First-principles data

formula  symmetry  method  remark  result
Cs2BaIn4B4N4  P-6m2  r²SCAN+rVV10  -  unit cell volume (15 atoms) 360.9 Å³
Hg2Zr8N7  P-3m1  r2SCAN  -  cell volume 234.8 Å³; number of atoms in the cell 17
Eu3La3Ga2O10  Fmm2  PBEsol  -  conventional cell volume (72 atoms) 1012 Å³
CaScZnGa  F-43m  TPSS  -  unit-cell volume (Z = 4) 333.7 Å³
TaFe2B2  I4/mmm  r2SCAN  -  cell volume 99.80 Å³; number of atoms in the cell 10
Ta3Ti2CN4  P3m1  PBEsol  -  cell volume (Z = 1) 103.8 Å³
ordered HfS0.5Se1.5  P2/m  HSE06+D3  -  unit cell volume (12 atoms) 299.3 Å³
AlCl3  R-3  LDA  -  cell volume (hexagonal axes, Z = 6) 498.0 Å³
In2Al3N5  R-3m  PBEsol  -  volume of the unit cell (hexagonal axes) 299.9 Å³; number of formula units Z 3
wurtzite InSb  P63mc  PBE  -  unit cell volume (Z = 2) 144.3 Å³
TaPtIn  F-43m  PET-OMat-S (machine-learned potential)  -  volume of the conventional unit cell (12 atoms) 245.9 Å³; volume per atom 20.49 Å³
NbN  P63mc  PET-MAD-S 1.6 (machine-learned potential)  -  unit cell volume 52.32 Å³; number of formula units Z 2
K2InGaSb2  Cm  HSE06  -  cell volume V (12 atoms) 416.2 Å³
LaYSbC2  I4mm  PBEsol  -  volume of the unit cell (Z = 2) 205.2 Å³; volume per atom 20.52 Å³
B1 BaS  -  PBEsol  -  unit cell volume (8 atoms) 257.5 Å³; volume per atom 32.19 Å³
Ti2CoRuSi2  R3m  SevenNet-0 (machine-learned potential)  doubtful: it relaxed to a cell whose proportions differ from the given one's by over 8%  unit cell volume (hexagonal axes) 252.6 Å³; number of formula units Z 3